{"formula": "Fe5B2Pb", "sg": "I4/mcm", "xc": "PBEsol+DMFT", "Sommerfeld constant [mJ/(mol K²)]": 119.12}
{"formula": "Co6PtNi5", "sg": "Immm", "xc": "PBEsol+DMFT", "Sommerfeld constant [mJ/(mol K²)]": 283.9}